AcNbO3 (Imma), wavelength: 633, thickness: 200 | PBEsol | contrast of the reflectance between polarisations at 633 nm: 4 points
SrNb2O5 (I4_1/amd), wavelength: 633, thickness: 10 | PBEsol | contrast of the reflectance between polarisations at 633 nm: 35 points | mean absorption of a small sphere in water from 400 to 700 nm: 20.2 μm² per μm³ | mean absorption of a small sphere in water from 700 to 1350 nm: 24.0 μm² per μm³ | mean ε2 of the transitions between bands from 800 to 2500 nm: 3.6